Formula & Space group & Theory & Result & observed \\
\hline
Nb5BC4 & Cmcm & DFT-r2SCAN & crystal density 7.66 g/cc; energy relative to competing phases 15 meV per atom; E_coh 7.57 eV atom⁻¹; density of states at the Fermi level 0.26 per eV per atom & - \\
BaPb2V2O8 & R-3m & DFT-r2SCAN & crystal density 6.73 g/cc; energy relative to competing phases 11 meV per atom; E_coh 5.48 eV atom⁻¹ & - \\
Ag2PbTe2 & P-3m1 & r2SCAN+rVV10 & crystal density 8.02 g/cc; E_coh 3.11 eV atom⁻¹ & - \\
Hf3Al2 & P4/mbm & DFT-r2SCAN & crystal density 9.98 g/cc; energy relative to competing phases 47 meV per atom; E_coh 5.62 eV atom⁻¹; density of states at the Fermi level 0.83 per eV per atom & Hf3Al2 (P42/mnm): density = 9.941 g/cm³ (X-ray) \\
HoHf3TaC5 & R3m & DFT-r2SCAN & crystal density 12.29 g/cc; energy relative to competing phases 35 meV per atom; density of states at the Fermi level 0.15 per eV per atom & - \\
Rb2TiSe3 & Cmcm & r2SCAN+rVV10 & crystal density 4.01 g/cc; E_coh 3.91 eV atom⁻¹ & - \\
CuI & P-3m1 & vdW-DF-cx & crystal density 6.13 g/cc; energy relative to competing phases 12 meV per atom & CuI (marshite, F-43m): density = 5.63 g/cm³ \\
Cs3CuCoO5 & C2/m & DFT-PBEsol & crystal density 4.37 g/cc & - \\
NaBiSn2Te4 & R-3m & r2SCAN+rVV10 & crystal density 6.30 g/cc; energy relative to competing phases 5 meV per atom; E_coh 3.04 eV atom⁻¹ & - \\
Hf2Zr2Al3 & P6/mmm & DFT-PBE & crystal density 7.51 g/cc; energy relative to competing phases 16 meV per atom; E_coh 5.48 eV atom⁻¹; density of states at the Fermi level 0.52 per eV per atom & - \\
Tl2CdSnSe4 & C2/c & r2SCAN+rVV10 & crystal density 6.64 g/cc; energy relative to competing phases 41 meV per atom; E_coh 3.06 eV atom⁻¹ & Tl2CdSnSe4 (α, tetragonal, I-42m): density = 7.144 g/cm³ (calculated from X-ray lattice parameters) \\
MoIn10S2 & P3m1 & r2SCAN+rVV10 & crystal density 6.97 g/cc; energy relative to competing phases 25 meV per atom; E_coh 3.18 eV atom⁻¹; density of states at the Fermi level 0.38 per eV per atom & - \\